tetragonal HgZn<sub>2</sub>S<sub>3</sub> [#119] by Stillinger-Weber (force field) -> lowest optical phonon at the zone centre (negative if imaginary) 67.69 cm⁻¹